Computed values

Within r2SCAN+U, Ca3AcTi4O12 in Pm is found to have an electrons per atom (filled shells, O 2p) of 5.0 and a band centre from the Fermi level (filled shells, O 2p) of -5.30 eV.
Y5Ru2In2 in Cmce was studied in DFT-r2SCAN, where its electrons per atom (filled shells, Y 4d) equals 1.9, its band centre from the Fermi level (filled shells, Y 4d) equals -1.80 eV, its electrons per atom (filled shells, Ru 4d) equals 7.5, its band centre from the Fermi level (filled shells, Ru 4d) equals -2.04 eV, its electrons per atom (filled shells, In 5s) equals 1.3 and its band centre from the Fermi level (filled shells, In 5s) equals -5.54 eV.
Within DFT-r2SCAN, Ca2SiO3Cl2 in I4/m is found to have an electrons per atom (filled shells, Si 3p) of 0.9, a band centre from the valence band top (filled shells, Si 3p) of -4.49 eV, an electrons per atom (filled shells, O 2p) of 5.3, a band centre from the valence band top (filled shells, O 2p) of -2.56 eV, an electrons per atom (filled shells, Cl 3p) of 5.8 and a band centre from the valence band top (filled shells, Cl 3p) of -1.25 eV.
Zr6PdIn2 in P-62m was studied in DFT-r2SCAN, where its electrons per atom (filled shells, In 5p) equals 2.5 and its band centre from the Fermi level (filled shells, In 5p) equals -2.03 eV.
Within DFT-r2SCAN, Fe5Si in C2/m is found to have an electrons per atom (filled shells, Fe 3d) of 6.8, a band centre from the Fermi level (filled shells, Fe 3d) of -2.58 eV, an electrons per atom (filled shells, Si 3p) of 3.2 and a band centre from the Fermi level (filled shells, Si 3p) of -4.70 eV.
Within DFT-r2SCAN, YMn2CP in Cmcm is found to have an electrons per atom (filled shells, Y 4d) of 2.1, an electrons per atom (filled shells, Mn 3d) of 5.8, a band centre from the Fermi level (filled shells, Mn 3d) of -2.87 eV, an electrons per atom (filled shells, C 2p) of 3.4, a band centre from the Fermi level (filled shells, C 2p) of -3.21 eV and an electrons per atom (filled shells, P 3p) of 4.0.
RbP2IO8 in C2/m was studied in DFT-r2SCAN, where its electrons per atom (filled shells, Rb 4p) equals 6.0, its band centre from the valence band top (filled shells, Rb 4p) equals -8.22 eV, its electrons per atom (filled shells, P 3p) equals 1.1, its band centre from the valence band top (filled shells, P 3p) equals -5.33 eV, its electrons per atom (filled shells, I 5p) equals 2.1 and its band centre from the valence band top (filled shells, I 5p) equals -7.81 eV.
Within DFT-r2SCAN, U2PH2S in P-3m1 is found to have an electrons per atom (filled shells, U 6d) of 2.4, an electrons per atom (filled shells, U 5f) of 3.0, a band centre from the Fermi level (filled shells, U 5f) of -0.91 eV, an electrons per atom (filled shells, P 3p) of 3.5, a band centre from the Fermi level (filled shells, P 3p) of -2.73 eV and an electrons per atom (filled shells, H 1s) of 1.0.
Within DFT-r2SCAN, Mg6AlS8 in Fm-3m is found to have an electrons per atom (filled shells, Al 3p) of 1.8, an electrons per atom (filled shells, S 3p) of 5.2 and a band centre from the Fermi level (filled shells, S 3p) of -1.90 eV.
Within DFT-r2SCAN, Mg3Ga3Sn in P63/m is found to have an electrons per atom (filled shells, Ga 4s) of 1.4, a band centre from the Fermi level (filled shells, Ga 4s) of -5.61 eV, an electrons per atom (filled shells, Ga 4p) of 2.3, a band centre from the Fermi level (filled shells, Ga 4p) of -3.89 eV, an electrons per atom (filled shells, Sn 5s) of 1.7 and a band centre from the Fermi level (filled shells, Sn 5s) of -7.40 eV.
Mn8Sn2B3 in Pmmn was studied in DFT-r2SCAN, where its electrons per atom (filled shells, Mn 3d) equals 5.7, its band centre from the Fermi level (filled shells, Mn 3d) equals -2.69 eV, its electrons per atom (filled shells, Sn 5s) equals 1.5, its band centre from the Fermi level (filled shells, Sn 5s) equals -8.34 eV, its electrons per atom (filled shells, Sn 5p) equals 3.2 and its band centre from the Fermi level (filled shells, Sn 5p) equals -3.70 eV.
RbTl2ZrI8 in P-1 was studied in r2SCAN+rVV10, where its electrons per atom (filled shells, Rb 4p) equals 6.0, its band centre from the Fermi level (filled shells, Rb 4p) equals -11.33 eV, its electrons per atom (filled shells, Tl 6s) equals 2.0, its band centre from the Fermi level (filled shells, Tl 6s) equals -4.89 eV, its electrons per atom (filled shells, Tl 6p) equals 1.0 and its electrons per atom (filled shells, Zr 4d) equals 2.6.
Within DFT-r2SCAN, La8Sn2Si in C2/m is found to have an electrons per atom (filled shells, Sn 5p) of 2.8, a band centre from the Fermi level (filled shells, Sn 5p) of -2.00 eV, an electrons per atom (filled shells, Si 3p) of 2.8 and a band centre from the Fermi level (filled shells, Si 3p) of -2.10 eV.
Within DFT-r2SCAN, BiZnF5 in C2/c is found to have an electrons per atom (filled shells, Bi 6s) of 1.9, a band centre from the valence band top (filled shells, Bi 6s) of -7.35 eV, an electrons per atom (filled shells, Bi 6p) of 0.9, a band centre from the valence band top (filled shells, Bi 6p) of -4.39 eV, an electrons per atom (filled shells, Zn 3d) of 9.9 and a band centre from the valence band top (filled shells, Zn 3d) of -3.66 eV.
Cu2PdAsSe4 in I-4 was studied in DFT-r2SCAN, where its electrons per atom (filled shells, Cu 3d) equals 9.7, its band centre from the Fermi level (filled shells, Cu 3d) equals -2.56 eV, its electrons per atom (filled shells, Pd 4d) equals 9.1, its band centre from the Fermi level (filled shells, Pd 4d) equals -2.65 eV, its electrons per atom (filled shells, As 4s) equals 1.8 and its band centre from the Fermi level (filled shells, As 4s) equals -11.76 eV.
Y2ScGaO in P4/mmm was studied in DFT-r2SCAN, where its electrons per atom (filled shells, Ga 4p) equals 2.6, its band centre from the Fermi level (filled shells, Ga 4p) equals -2.12 eV, its electrons per atom (filled shells, O 2p) equals 4.9 and its band centre from the Fermi level (filled shells, O 2p) equals -6.85 eV.
Pu2Ru2CP2 in C2/m was studied in DFT-r2SCAN, where its electrons per atom (filled shells, Pu 6d) equals 2.3, its electrons per atom (filled shells, Pu 5f) equals 5.4, its band centre from the Fermi level (filled shells, Pu 5f) equals -0.98 eV, its electrons per atom (filled shells, Ru 4d) equals 7.2, its band centre from the Fermi level (filled shells, Ru 4d) equals -3.54 eV and its electrons per atom (filled shells, C 2p) equals 2.9.
Within DFT-r2SCAN, La2ZnAl7 in P-4m2 is found to have an electrons per atom (filled shells, Al 3p) of 2.2 and a band centre from the Fermi level (filled shells, Al 3p) of -3.40 eV.
Within DFT-r2SCAN, FrZnGaF6 in Imma is found to have an electrons per atom (filled shells, F 2p) of 5.7 and a band centre from the valence band top (filled shells, F 2p) of -2.98 eV.
Ni15PdGe4 in P4/mmm was studied in DFT-r2SCAN, where its electrons per atom (filled shells, Ge 4p) equals 3.1 and its band centre from the Fermi level (filled shells, Ge 4p) equals -4.98 eV.
Ba2CrTiO6 in I4/mmm was studied in r2SCAN+U, where its electrons per atom (filled shells, O 2p) equals 5.1 and its band centre from the valence band top (filled shells, O 2p) equals -2.35 eV.
Na2UTiN4 in P2/m was studied in DFT-r2SCAN, where its electrons per atom (filled shells, N 2p) equals 4.0 and its band centre from the valence band top (filled shells, N 2p) equals -2.60 eV.
Ti4W2C3P3 in C2/c was studied in DFT-r2SCAN, where its electrons per atom (filled shells, Ti 3d) equals 2.9, its band centre from the Fermi level (filled shells, Ti 3d) equals -3.23 eV, its electrons per atom (filled shells, W 5d) equals 4.9, its band centre from the Fermi level (filled shells, W 5d) equals -4.16 eV, its electrons per atom (filled shells, C 2p) equals 3.3 and its band centre from the Fermi level (filled shells, C 2p) equals -4.56 eV.
InSn4S5 in I4/m was studied in DFT-r2SCAN, where its electrons per atom (filled shells, S 3p) equals 4.6 and its band centre from the Fermi level (filled shells, S 3p) equals -3.90 eV.
LaNb2Ni9 in R-3m was studied in DFT-r2SCAN, where its electrons per atom (filled shells, La 5d) equals 2.7, its band centre from the Fermi level (filled shells, La 5d) equals -2.94 eV, its electrons per atom (filled shells, La 4f) equals 0.3, its band centre from the Fermi level (filled shells, La 4f) equals -1.90 eV, its electrons per atom (filled shells, Nb 4d) equals 4.3 and its band centre from the Fermi level (filled shells, Nb 4d) equals -2.66 eV.
Mg3Pd2Ga7 in C2/c was studied in DFT-r2SCAN, where its electrons per atom (filled shells, Pd 4d) equals 9.3, its band centre from the Fermi level (filled shells, Pd 4d) equals -4.20 eV, its electrons per atom (filled shells, Ga 4s) equals 1.2, its band centre from the Fermi level (filled shells, Ga 4s) equals -6.53 eV, its electrons per atom (filled shells, Ga 4p) equals 2.4 and its band centre from the Fermi level (filled shells, Ga 4p) equals -3.65 eV.
Sr2Zn3Ga4Al in P-4m2 was studied in DFT-r2SCAN, where its electrons per atom (filled shells, Zn 3d) equals 9.9, its band centre from the Fermi level (filled shells, Zn 3d) equals -7.51 eV, its electrons per atom (filled shells, Ga 4s) equals 1.4, its band centre from the Fermi level (filled shells, Ga 4s) equals -6.26 eV, its electrons per atom (filled shells, Ga 4p) equals 2.9 and its band centre from the Fermi level (filled shells, Ga 4p) equals -2.55 eV.
Ba3LaFe2O9 in P-3m1 was studied in r2SCAN+U, where its electrons per atom (filled shells, Ba 5p) equals 5.9, its band centre from the Fermi level (filled shells, Ba 5p) equals -10.85 eV, its electrons per atom (filled shells, La 5d) equals 1.4, its band centre from the Fermi level (filled shells, La 5d) equals -3.08 eV, its electrons per atom (filled shells, La 4f) equals 0.3 and its band centre from the Fermi level (filled shells, La 4f) equals -2.04 eV.
C9H10ClNO5S in P-1 was studied in r2SCAN+rVV10, where its electrons per atom (filled shells, N 2p) equals 1.8, its band centre from the valence band top (filled shells, N 2p) equals -8.16 eV, its electrons per atom (filled shells, S 3p) equals 2.7, its band centre from the valence band top (filled shells, S 3p) equals -4.19 eV, its electrons per atom (filled shells, Cl 3p) equals 5.0 and its band centre from the valence band top (filled shells, Cl 3p) equals -3.02 eV.
Within DFT-r2SCAN, Mg2Rh5P3 in Cmc21 is found to have an electrons per atom (filled shells, Rh 4d) of 8.3, a band centre from the Fermi level (filled shells, Rh 4d) of -3.11 eV, an electrons per atom (filled shells, P 3p) of 3.6 and a band centre from the Fermi level (filled shells, P 3p) of -5.49 eV.
Within DFT-r2SCAN, Fe2Rh9Zn in P4/mmm is found to have an electrons per atom (filled shells, Fe 3d) of 6.4, a band centre from the Fermi level (filled shells, Fe 3d) of -3.66 eV, an electrons per atom (filled shells, Rh 4d) of 8.3, a band centre from the Fermi level (filled shells, Rh 4d) of -2.77 eV, an electrons per atom (filled shells, Zn 3d) of 10 and a band centre from the Fermi level (filled shells, Zn 3d) of -7.10 eV.
Within DFT-r2SCAN, ZnAl3 in Pm-3m is found to have an electrons per atom (filled shells, Zn 3d) of 9.9, a band centre from the Fermi level (filled shells, Zn 3d) of -7.93 eV, an electrons per atom (filled shells, Al 3p) of 2.3 and a band centre from the Fermi level (filled shells, Al 3p) of -4.54 eV.